Simulation summary

DFT (r2SCAN) gives intermetallic Ta4VW5 (P4/mmm, No. 123) an imaginary part of the dielectric constant due to interband transitions at 0.5 eV of 26, an imaginary part of the dielectric constant due to interband transitions at 0.75 eV of 21, an imaginary part of the dielectric constant due to interband transitions at 1 eV of 21, an imaginary part of the dielectric constant due to interband transitions at 1.25 eV of 21, an imaginary part of the dielectric constant due to interband transitions at 1.5 eV of 22 and an imaginary part of the dielectric constant due to interband transitions at 2 eV of 16.
HSE06+SOC gives the lithium arsenide Li3As (P6_3/mmc, No. 194) a Seebeck coefficient Sa of the undoped material at 600 K of -265 uV/K, a Seebeck coefficient Sa of the undoped material at 900 K of -184 uV/K, a thermoelectric power of the undoped crystal parallel to the c axis at 600 K of -842 uV/K and a thermoelectric power of the undoped crystal parallel to the c axis at 900 K of -595 uV/K.
GW (G0W0 from HSE06) predicts that SrSn4Se2S3 (Immm, No. 71) (cell parameters taken from SrPb4Se2S3) has a computed Eg of 0.71 eV.
DFT (r2SCAN) predicts that the strontium indium rhenium nitride Sr2InReN4 (P-1, No. 2) has a convex hull distance ΔE_hull of 0.0 meV atom⁻¹, a cohesive energy (E_coh) of 4.87 eV/atom, a crystallographic density Dx of 6.05 g/cc and a formation enthalpy with spin-orbit coupling of -0.779 eV/atom.
r²SCAN+rVV10 gives the interface between Au(111) and corundum-structured In2O3(11−20) (remark: this method failed a lab check: a work of adhesion's change between two substrates) an interfacial cleavage energy of 1.12 J/m2, an adhesion energy Wad (capped at twice the metal's surface energy) of 1.12 J/m2 and a contact angle of 95 deg.
DFT (r2SCAN) gives Zn2SeS (R3m, No. 160) (remark: doubtful: the cell may not be fully relaxed) a ΔHf of -0.47 eV/atom.
DFT (r2SCAN) predicts that intermetallic LiY (Cmcm, No. 63) has a ΔHf of 0.04 eV/atom.
DFT (r2SCAN) gives NaBi2SbO6 (R3) a convex hull distance ΔE_hull of 28 meV atom⁻¹, a cohesive energy (E_coh) of 4.03 eV/atom, a crystallographic density Dx of 7.69 g/cc and a formation enthalpy with spin-orbit coupling of -1.409 eV/atom.
DFT (r2SCAN) predicts that Ag7Nb(SO4)6 (R-3, No. 148) has a convex hull distance ΔE_hull of 0.0 meV atom⁻¹, a cohesive energy (E_coh) of 4.22 eV/atom and a crystallographic density Dx of 4.56 g/cc.
DFT (r2SCAN) gives intermetallic Nb5Pt (Cmmm, No. 65) a σ_abs/V for a small spherical nanoparticle in water at λ = 400–700 nm of 11 μm²/μm³ and a σ_abs/V for a small spherical nanoparticle in water at λ = 700–1350 nm of 2.8 μm²/μm³.
r²SCAN+rVV10 predicts that C4H5O2N3 (P2_1, No. 4) has a ΔHf of -0.37 eV/atom.
DFT (r2SCAN) gives intermetallic Y2NiZn2 (C2/m, No. 12) a mean atoms-in-molecules (AIM) charge on Y of 1.55 e, a mean atoms-in-molecules (AIM) charge on Ni of -1.21 e and a mean atoms-in-molecules (AIM) charge on Zn of -0.94 e.
r²SCAN+rVV10 with HSE06 band edges predicts that vanadium at the copper position in AgCuGa2Te2Se2 (C2, No. 5) (defect formation energy minimized over growth conditions) (remark: further charges may be stable) has a formation energy (EF = Eg/2) of 1.22 eV.
DFT (r2SCAN) predicts that the yttrium platinum gold silicide Y2Pt3AuSi4 (P-4m2, No. 115) (remark: metallic, and in good metals electrons carry most of the heat) has a ratio of bulk modulus to shear modulus of 2.92, a P-wave velocity VP of 4.78 km/s, a shear sound velocity of 2.32 km/s, an average acoustic velocity of 2.60 km/s, a Debye temperature TD of 299 K and a κ_min of 0.78 W/m·K.
r²SCAN+rVV10 with HSE06 band edges gives Se vacancy in C15H15NSe2 (P-1) (site 2i at 0.29 0.69 0.33, in equilibrium with the phases into which the crystal would decompose) a formation energy (EF = Eg/2) of 0.12 eV.
HSE06+SOC gives positive charge carriers (holes) in yttrium silver chromium oxide YAgCr2O8 (I-4, No. 82) (remark: The holes are so heavy that they may hop rather than move in bands, which the calculation assumes) a thermoelectric power at 300 K and a carrier density of 1e+18 cm⁻³ of 742 uV/K, a thermoelectric power at 300 K and a carrier density of 1e+19 cm⁻³ of 544 uV/K, a thermoelectric power at 300 K and a carrier density of 1e+20 cm⁻³ of 346 uV/K and a thermoelectric power at 300 K and a carrier density of 1e+21 cm⁻³ of 157 uV/K.